baddeleyite-type NbON
functional: BSE on r²SCAN
O K-edge XLD: 1.14 Mb
BSE core-exciton binding energy of the first O K-edge peak: 0.1 eV

benitoite-type BaSi4O9
functional: BSE on r²SCAN
O K-edge XLD: 0.978 Mb
BSE core-exciton binding energy of the first O K-edge peak: -0.1 eV